## Ca3CdO4 (Pmmm)
HSE results
E_f: -2.55 eV/atom

## Ag3RhF6 (C2/m)
r²SCAN results
E_f: -1.46 eV/atom

## Au11V6O26 (P-1)
r2SCAN+U results
E_f: -1.09 eV/atom

## C21H40N8O11 (P1)
r2SCAN+rVV10 results
E_f: -0.46 eV/atom

## MgCd2ZnO4 (Cm)
HSE results
E_f: -1.54 eV/atom

## Na7Co2O6 (C2/c)
LAK results
E_f: -1.55 eV/atom

## ZrCoP (P63/mmc)
r²SCAN results
E_f: -1.09 eV/atom

## CaMgZn2Al2 (P-3m1)
r²SCAN results
E_f: -0.21 eV/atom

## C8H5LiO4 (P21/c)
r2SCAN+rVV10 results
E_f: -0.63 eV/atom

## MoTc4Si3 (Cmcm)
r²SCAN results
E_f: -0.40 eV/atom

## Fr2NiH3F (Fmm2)
r²SCAN results
E_f: -0.80 eV/atom

## MoMn3AlAs4 (P4/m)
r2SCAN+rVV10 results
E_f: -0.30 eV/atom

## Ti4Mn3Pt (Pmmm)
r²SCAN results
E_f: -0.37 eV/atom

## LaHfSbO6 (P-31c)
r²SCAN results
E_f: -2.95 eV/atom

## CaAl2TiO6 (C2/c)
r²SCAN results
E_f: -3.29 eV/atom

## LaMg3Ru (P21/m)
r²SCAN results
E_f: -0.14 eV/atom

## Rb2SnTeS2 (C2/m)
r2SCAN+rVV10 results
E_f: -1.02 eV/atom

## Ti2Cu2WRu3 (P4mm)
HSE results
E_f: -0.13 eV/atom

## Zn3Sn3P4 (P-421m)
r2SCAN+rVV10 results
E_f: -0.18 eV/atom

## tausonite (SrTiO3)
HSE results
E_f: -3.27 eV/atom
measured: formation enthalpy = -1680.7 kJ/mol (298 K)

## MgMoIr2 (P4/mmm)
PET-OMAD-S (machine-learned potential) results
E_f: -0.30 eV/atom

## Li2MgZnN2 (R3m)
GGA-PBEsol results
E_f: -0.52 eV/atom

## Cu7Ag (Pmmm)
BEEF-vdW results
E_f: 0.04 eV/atom

## PdNi7Si8 (Cm)
r²SCAN results
E_f: -0.46 eV/atom